Simulation summary

orthorhombic calcium zirconium oxide, at T = 600 K | DFT (r2SCAN) | lattice thermal conductivity (a) 2.3 W/(m K) | lattice thermal conductivity (b) 2.6 W/(m K) | lattice thermal conductivity (c) 2.6 W/(m K)
trigonal Sc₂SiTe₅ (P3̄1m) | r²SCAN+rVV10 | volume 30.4 Å³/atom
CaMg4Ir (Pmma), 193Ir Mössbauer spectrum | DFT (r2SCAN) | isomer shift against Ir metal (Ir) 1.22 mm/s
orthorhombic europium thioaluminate (Cccm) | DFT (r2SCAN) | elastic constant (C44) 18.9 GPa | elastic constant (C55) 25.1 GPa | elastic constant (C66) 29.2 GPa
Rh2O3(II)-type indium sesquioxide | DFT (r2SCAN) | density 7.47 g/cm³ | energy above competing phases 39 meV/atom | cohesive energy 4.46 eV/atom; vs experimental value: In2O3 (D5_3, Ia-3): density = 7.179 g/cm³; In2O3 (cubic, Ia-3): cohesive energy = 2152 kJ/mol (atomization energy at 0 K)
trigonal La₃Ga₅TaO₁₄ (P321), (101̄1) facet, half a layer of O termination above Ga | DFT (r2SCAN) | work function 4.08 eV
B-type samarium(III) oxide, based on the r2SCAN crystal structure | r²SCAN with independent particles and HSE06's gap, where absorption reaches 1 per μm (remark: by direct transitions alone, 0.32 eV above the indirect gap; 4f levels left out) | calculated optical gap 5.58 eV; vs experimental value: Sm2O3 (B-form, C2/m): optical gap = 5.04 eV (film, 298 K, UV absorption edge)
monoclinic zirconium(IV) molybdate (C2/m) | r²SCAN+rVV10 and r²SCAN | mean longitudinal polar phonon 69 meV